DFT results

YScMgAl (F$\bar{4}$3m) by r2SCAN → formation enthalpy -0.30 eV atom⁻¹
AgSn (P6/mmm) by LDA → formation enthalpy 0.11 eV atom⁻¹
barite-type barium chromate by PBE → formation enthalpy -2.44 eV atom⁻¹ [expt.: formation enthalpy = -1446 kJ/mol (298 K)]
PbSn11S24 (R-3) by HSE06+D3 → formation enthalpy -0.47 eV atom⁻¹
Fe$_3$Pt (Cmcm) by r2SCAN → formation enthalpy -0.17 eV atom⁻¹
LuTaN$_2$ (P6$_3$/mmc) by r2SCAN → formation enthalpy -1.73 eV atom⁻¹
Pd6InGa (P4/mmm) by r2SCAN → formation enthalpy -0.46 eV atom⁻¹
LuFe2O4 (C2/m) by r2SCAN+U → formation enthalpy -2.39 eV atom⁻¹